Calculated properties

r2SCAN+rVV10 run on bismuth telluride Bi₇Te (space group R3̄m) finished: net magnetic moment per f.u. = 0.00 Bohr magnetons
HSE06 run on titanium bismuth selenide TiBiSe₂ (space group P6̄m2) (remark: another spin order may be lower) finished: net magnetic moment per f.u. = 0.89 Bohr magnetons
HSE06 run on intermetallic FeNi₅ (space group P4/mmm) (remark: another spin order may be lower) finished: net magnetic moment per f.u. = 6.86 Bohr magnetons
rMS-RPBEl run on HfNi5 (space group F-43m) finished: net magnetic moment per f.u. = 1.39 Bohr magnetons
PBE run on Ni2ZnAl (space group Fm-3m) finished: net magnetic moment per f.u. = 0.00 Bohr magnetons
HSE06 run on Si4O7 (space group P32) finished: net magnetic moment per f.u. = 0.00 Bohr magnetons
r2SCAN run on barium iron niobium oxide Ba₃FeNbO₇ (space group I4mm) finished: net magnetic moment per f.u. = 0.00 Bohr magnetons
r2SCAN run on strontium copper nickel nitride Sr₂CuNiN₂ (space group P2₁/m) finished: net magnetic moment per f.u. = 0.00 Bohr magnetons
r2SCAN run on TaIrGe (space group F-43m) finished: net magnetic moment per f.u. = 0.00 Bohr magnetons
r2SCAN run on intermetallic MgNb₂Ru₃ (space group P4/mmm) finished: net magnetic moment per f.u. = 0.00 Bohr magnetons
r2SCAN+U run on rhombohedral calcium monouranate finished: net magnetic moment per f.u. = 0.00 Bohr magnetons
r2SCAN+U+rVV10 run on α-manganese(II) molybdate finished: net magnetic moment per f.u. = 0.00 Bohr magnetons
r2SCAN run on tantalum oxide Ta₁₁O₂ (space group P1) finished: net magnetic moment per f.u. = 0.00 Bohr magnetons
HSE06 run on lutetium molybdenum oxide LuMoO₄ (space group C2/c) (remark: other calculations of this phase find no net moment) finished: net magnetic moment per f.u. = 1.00 Bohr magnetons
r2SCAN run on LaAuSn2 (space group P21/m) finished: net magnetic moment per f.u. = 0.00 Bohr magnetons
r2SCAN+rVV10 run on 2H-NbSe2 (space group P63/mmc) (remark: the magnetic order is undecided) finished: net magnetic moment per f.u. = 0.86 Bohr magnetons
r2SCAN+U+rVV10 run on bismuth vanadium oxide Bi₂VO₄ (space group P1̄) finished: net magnetic moment per f.u. = 0.00 Bohr magnetons
r2SCAN run on AgCr₈Mg₂Pd₉Pt₄ (space group P4/mmm) finished: net magnetic moment per f.u. = 0.00 Bohr magnetons
optB88-vdW+U run on intermetallic GdPd₂Ga₃ (space group P6/mmm) (remark: other calculations of this phase find no net moment) finished: net magnetic moment per f.u. = 7.16 Bohr magnetons
PBE+U run on calcium gadolinium platinum arsenide Ca₂GdPt₃As₃ (space group I4₁md) (remark: another spin order may be lower) finished: net magnetic moment per f.u. = 7.13 Bohr magnetons
r2SCAN run on sodium neptunium oxide Na₅Np₃O₁₂ (space group P6̄2m) finished: net magnetic moment per f.u. = 0.00 Bohr magnetons
r2SCAN+rVV10 run on chalcopyrite magnesium silicon arsenide (space group I4̄2d) finished: net magnetic moment per f.u. = 0.00 Bohr magnetons
HSE06+D3 run on KLi2Bi (space group Fm-3m) finished: net magnetic moment per f.u. = 0.00 Bohr magnetons
HSE06 run on Mn6Te5S (space group R3) finished: net magnetic moment per f.u. = 0.00 Bohr magnetons
AM05 run on barium bismuth iridium oxide Ba₂BiIrO₆ (space group Fm3̄m) finished: net magnetic moment per f.u. = 0.00 Bohr magnetons
r2SCAN run on intermetallic Hf₃Pt₃Zn₂ (space group P6₃/mcm) finished: net magnetic moment per f.u. = 0.00 Bohr magnetons
PBEsol run on BiCe₂Sb (space group R3̄m) (remark: another spin order may be lower) finished: net magnetic moment per f.u. = 1.58 Bohr magnetons
SCAN run on Be19SiO2N10 (space group P63/mmc) finished: net magnetic moment per f.u. = 0.00 Bohr magnetons
r2SCAN run on intermetallic Co₈Ni₃Cu₃ (space group P4/mmm) (remark: the magnetic order is undecided) finished: net magnetic moment per f.u. = 17.03 Bohr magnetons
PBEsol+SOC run on cubic Laves phase uranium dialuminide (remark: other calculations of this phase find no net moment) finished: net magnetic moment per f.u. = 1.88 Bohr magnetons
r2SCAN run on Cs₂Li₂Po₄Zr (space group C2/m) finished: net magnetic moment per f.u. = 0.00 Bohr magnetons
r2SCAN run on intermetallic NaCaAg₄ (space group F4̄3m) finished: net magnetic moment per f.u. = 0.00 Bohr magnetons